Q: What does SevenNet-l3i5 (machine-learned potential) give for monoclinic NaTl2TaO4 (#8)?
A: The conventional cell volume (16 atoms) is 325.1 Å³.

Task: estimate the r²SCAN+rVV10 result for tetragonal BaSrTcO4 (#129).
Answer: conventional cell volume (Z = 2) 204.1 Å³

Task: estimate the DFT-PBEsol result for rhombohedral La3CoBi (#166).
Answer: volume of the unit cell (hexagonal axes) 431.4 Å³ and number of atoms in the cell 15

Q: What does PET-OMAD-S (machine-learned potential) give for AlB2-type yttrium diboride?
A: The volume of the unit cell (Z = 1) is 35.49 Å³ and the volume per atom is 11.83 Å³.